With PBEsol, we obtain for a neutral Se vacancy in BeCdSe2 [P-4m2] (32-atom cell, from the pure elements) a formation energy of 2.5 eV.
Calculations on cubic Cs2LiNF6 [Fm-3m] (at 3 GPa) with HSE06 yield a volume of 14 Å³ per atom.
With r²SCAN, we obtain for orthorhombic PbSn3As4 [Cmmm] a density of 7.35 g/cm³, a cohesive energy of 3.06 eV/atom and a states at Fermi level of 0.31 per eV per atom.
With r2SCAN with HSE06 band edges, we obtain for a Si antisite on the Al site in low carnegieite (NaAlSiO4) (at (0.03, 0.94, 0.75) on Wyckoff site 4a, growth optimized to form this defect) (remark: further charges may be stable) a formation energy with Fermi level in mid gap of -0.93 eV.
Calculations on rhombohedral Al5P2As2Sb [R3m] with PET-OMat-S (machine-learned potential) yield a volume of 24 Å³ per atom.
Calculations on monoclinic In3Te4 [C2/m] with r2SCAN+rVV10 yield a states at the Fermi level of 0.23 per eV per atom.
Calculations on monoclinic CuSc2(P2O7)2 [P21/c] with r²SCAN yield an electron mass (along a) of 15 m_e and an electron mass (along b) of 24 m_e.
With r²SCAN, we obtain for tetragonal Sc4BSeS2 [I-4m2] an elastic constant (C11) of 243 GPa, an elastic constant (C12) of 35.7 GPa, an elastic constant (C13) of 37.2 GPa, an elastic constant (C33) of 177 GPa, an elastic constant (C44) of 58.2 GPa and an elastic constant (C66) of 61.4 GPa.